* P-6m2 WN(10-10) on P63/mmc CuAlO2(10-10), fit 2: r2SCAN+rVV10 (remark: this method failed a lab check: work of separation) work of separation 0.998 J/m²
* orthorhombic Ca₃SiO(110) deposited on monoclinic Ag₂SiS₃(101̄): r2SCAN+rVV10 work of separation 1.90 J/m², shortest distance across 2.42 Å, interface dipole -1.09 eV
* cubic InSb(110) deposited on tetragonal Rb₂CaH₄(001): r2SCAN+rVV10 work of separation 0.165 J/m², shortest distance across 3.61 Å, interface dipole 0.594 eV
* cubic NiAl(110) deposited on bcc K(110): r2SCAN+rVV10 work of separation 1.01 J/m², shortest distance across 3.11 Å, contact potential 2.38 eV